1. CsAuO₂ in I4₁/amd: DFT-r2SCAN high-frequency dielectric constant ε∞ (r2SCAN) 3.13